[r²SCAN] NiBi6Br in Cm: M_tot = 0.00 μB per formula unit
[LDA] Co2NiFe in I4/mmm (remark: another spin order may be lower): M_tot = 6.34 μB per formula unit